DFT results

At the DFT (r2SCAN) level, ScAgHfSe4 (scandium silver hafnium selenide) (Imma) shows a volume of the unit cell of 701.0 Å³ and a number of atoms in the cell of 28. At the Stillinger-Weber (force field) level, Hg5 Se4 Te1 (I-4m2) shows a cell volume V of 584.0 Å³, a number of atoms in the cell of 20 and a volume per atom of 29.20 Å³. At the SevenNet-0 (machine-learned potential) level, Ge2 Ni4 Si2 Ti3 (Immm) shows a unit-cell volume of 291.5 Å³, a number of formula units Z of 2 and a volume per atom of 13.25 Å³. According to DFT (r2SCAN), SrRu2P2 (strontium ruthenium phosphide) (I4/mmm) has a unit cell volume of 184.2 Å³ and a number of atoms in the cell of 10.